Computed values

When TbSbTe$_3$ (R3m) is calculated with r²SCAN+rVV10, the unit-cell volume (hexagonal axes, 15 atoms) is 501.4 Å³.